Calculated properties

When cubic SrB6 (Pm-3m) is calculated with PET-OMat-S (machine-learned potential), the unit cell volume (Z = 1) is 73.84 Å³.
When Sc8AgAu3Hg2Al2 (Cm) is calculated with PET-MAD-S 1.6 (machine-learned potential), the unit cell volume is 642.4 Å³ and the number of atoms in the cell is 32.
We ran r2SCAN on Ta2SiTe4 (P21/c) and found that its unit cell volume is 383.0 Å³ and its number of atoms in the cell is 14.
We ran TM on Ta2GaB (R3m) and found that its unit cell volume (hexagonal axes, Z = 3) is 176.4 Å³.
We ran PBE on Cu and found that its unit cell volume is 47.97 Å³ and its number of atoms in the cell is 4.
When orthorhombic LuGe (Cmcm) is calculated with SevenNet-0 (machine-learned potential), the unit cell volume (8 atoms) is 171.8 Å³.
We ran PBE on hexagonal LiRbTeO3 (P63) and found that its unit cell volume (12 atoms) is 246.1 Å³.
When monoclinic Mn2Zn2S3Te (Pm) is calculated with PBEsol, the unit cell volume (8 atoms) is 157.9 Å³ and the volume per atom is 19.74 Å³.
When orthorhombic Cs2P2SO5 (Imm2) is calculated with PBEsol, the unit cell volume is 467.2 Å³ and the number of atoms in the cell is 20.
When monoclinic Sn2CdBr6 (C2/m) is calculated with r2SCAN+rVV10, the unit cell volume is 541.3 Å³ and the number of formula units Z is 2.
We ran MACE-MPA-0 (machine-learned potential) on Au2ZnSnS4 (I-42m) and found that its unit cell volume (16 atoms) is 370.7 Å³.
We ran PBEsol on GaN and found that its unit cell volume is 45.48 Å³ and its number of atoms in the cell is 4.
When tetragonal Al4Ba (I4/mmm) is calculated with optB88-vdW, the unit cell volume (10 atoms) is 240.6 Å³ and the volume per atom is 24.06 Å³.
When Hf6Be2PbSi4Te2 (Cmmm) is calculated with r2SCAN+rVV10, the unit cell volume is 552.9 Å³ and the number of formula units Z is 2.
We ran PBEsol on LaAgSi2 (Cmcm) and found that its unit cell volume (16 atoms) is 316.0 Å³.
When monoclinic Cu5Co (P2/m) is calculated with MEAM (force field), the unit cell volume is 70.60 Å³ and the number of atoms in the cell is 6.
We ran PET-OMat-S (machine-learned potential) on orthorhombic Nb2TaC (Cmmm) and found that its unit cell volume is 123.8 Å³, its number of formula units Z is 2 and its volume per atom is 15.48 Å³.
We ran MACE-MPA-0 (machine-learned potential) on monoclinic Al2CuCo (P2/m) and found that its unit cell volume (4 atoms) is 51.42 Å³.
When cubic FeLaO3 (Pm-3m) is calculated with r2SCAN, the unit cell volume is 58.98 Å³ and the number of formula units Z is 1.
When cubic In31PtSb32 (P-43m) is calculated with r2SCAN+rVV10, the unit cell volume is 2200 Å³, the number of atoms in the cell is 64 and the volume per atom is 34.37 Å³.
When rhombohedral GaIn3Se2S2 (R3m) is calculated with rVV10, the unit cell volume (hexagonal axes) is 663.1 Å³ and the number of formula units Z is 3.
When tetragonal NiThSi (I41md) is calculated with r2SCAN, the unit cell volume (12 atoms) is 232.8 Å³.
When orthorhombic Co3Tm2Si5 (Ibam) is calculated with PBE, the unit cell volume is 582.4 Å³ and the number of atoms in the cell is 40.
When tetragonal Ni2La3S6 (I4/mmm) is calculated with vdW-DF3-opt2, the unit cell volume is 473.0 Å³ and the number of atoms in the cell is 22.
When VPt (P4/mmm) is calculated with PET-OMAD-S (machine-learned potential), the unit cell volume (Z = 1) is 27.50 Å³ and the volume per atom is 13.75 Å³.
We ran PBE on monoclinic BiAs (C2/m) and found that its unit cell volume is 235.4 Å³ and its number of formula units Z is 4.
When Hg2Pb3SSe4 (R3m) is calculated with PET-MAD-S 1.6 (machine-learned potential), the unit cell volume (hexagonal axes, 30 atoms) is 1028 Å³.
When cubic TaBaO3 (Pm-3m) is calculated with LDA, the unit cell volume (5 atoms) is 66.73 Å³.
We ran r2SCAN+D3(BJ) on Hf3S2Se2Te2 (C2) and found that its unit cell volume (18 atoms) is 482.4 Å³.
We ran HSE06 on rhombohedral SrLi4TeS2 (R-3m) and found that its unit cell volume (hexagonal axes, Z = 3) is 503.8 Å³.
When cubic Ag3V (Pm-3m) is calculated with r2SCAN, the unit cell volume (Z = 1) is 69.28 Å³.
We ran r2SCAN on V2Ta Laves phase (Fd-3m) and found that its unit cell volume is 358.0 Å³ and its number of formula units Z is 8.